DFT results

| Crystal | Symmetry | Theory | Result |
|---|---|---|---|
| BaSrZr2O6 | P4/mmm | DFT (PBEsol) | unit cell volume 143.7 Å³; number of formula units Z 1 |
| La3YAl4O12 | Im-3m | SevenNet-0+D3(BJ) (machine-learned potential) | unit cell volume 425.8 Å³; number of atoms in the cell 40; volume per atom 10.64 Å³ |